Calculated properties

## silver selenide (Ag3Se2) in C2/m
DFT (r2SCAN) results
ratio of absorption cross-section to particle volume for a small sphere suspended in water at wavelengths of 400 to 700 nm: 15 μm²/μm³
ratio of absorption cross-section to particle volume for a small sphere suspended in water at wavelengths of 700 to 1350 nm: 14 μm²/μm³

## Cu5S2SeTe2 in R3m
PET-OMat-S (machine-learned potential) results
G_H: 10.74 GPa
Young's modulus (Voigt–Reuss–Hill average): 30.61 GPa
elastic stiffness constant C11: 76.88 GPa
elastic stiffness constant C12: 62.48 GPa
elastic stiffness constant C13: 57.69 GPa
elastic stiffness constant C33: 109.8 GPa

## vanadium telluride (VTe2) in P-6m2
hybrid DFT (HSE06) results
highest spin moment of any atom: 1.486 Bohr magnetons

## orthorhombic Al2Mo3O12, C atom occupying an O lattice site, Wyckoff 8d, x = 0.02, y = 0.18, z = 0.42
r2SCAN with HSE06 band edges results
remark: further charges may be stable
(+3/+2) level relative to the valence band maximum: 1.65 eV
(+3/+2) level's depth below the conduction band minimum: 3.64 eV
(+2/+1) level relative to the valence band maximum: 1.97 eV
(+2/+1) level's depth below the conduction band minimum: 3.31 eV
(+1/-1) level relative to the valence band maximum: 3.46 eV
(+1/-1) level's depth below the conduction band minimum: 1.83 eV

## barium nitride (BaN2) in C2/c
DFT (r2SCAN) results
bulk elastic modulus: 56 GPa

## SrMgO2 in Pnma, (101) surface
DFT (r2SCAN) results
surface ionization energy: 4.04 eV

## francium lutetium telluride (FrLuTe2) in P6_3/mmc
DFT (LDA) results
computed direct band gap: 1.297 eV

## BaZnGa2Al in I-4m2, +2% uniaxial strain along [001]
DFT (r2SCAN) results
mean lateral strain ε_lat: -0.619 %

## Ag6SbAsS6 in R3
DFT (r2SCAN) results
barycentre of the filled part of the As 4s band referenced to the valence band edge E_v: -11.10 eV
per-atom electron population of the occupied As(4p) states: 2.8
per-atom electron population of the occupied S(3p) states: 4.7
barycentre of the filled part of the S 3p band referenced to the valence band edge E_v: -3.60 eV

## intermetallic TiNb3Al12 in Im-3m
N12-SX results
computed energy gap: 0.00 eV

## intermetallic MnPdPtGa in I-4m2
DFT (r2SCAN) results
ρ × λ (worst axis): 39.8 ×10⁻¹⁶ Ω m²

## Mn3VSe8 in R-3m
r2SCAN+rVV10 results
average Bader charge of Mn: 1.14 e
average Bader charge of V: 1.43 e
average Bader charge of Se: -0.60 e